Simulation summary

Crystal & Space group & Functional & Result \\
\hline
Zr4GaC3 & P63/mmc & DFT-r2SCAN & elastic stiffness constant C$_{11}$ 361 GPa; elastic stiffness constant C$_{12}$ 86.6 GPa; elastic stiffness constant C$_{13}$ 83.4 GPa; elastic stiffness constant C$_{33}$ 294 GPa; elastic stiffness constant C$_{44}$ 118 GPa \\
AlCd$_2$CuTe$_4$ & I$\bar{4}$2m & r2SCAN+rVV10 & V/N 31 Å³/atom \\